Simulation summary

GaTe (P6_3mc) by PBE+D3(BJ) → unit cell volume (Z = 8) 478.1 Å³